{"formula": "Gd2O2Se", "sg": "P-3m1", "xc": "r²SCAN", "magnetic moment [μB per atom]": 0.0}
{"formula": "ordered Hf0.5Zr0.5", "sg": "P-6m2", "xc": "PBEsol", "formation energy [eV per atom]": 0.0}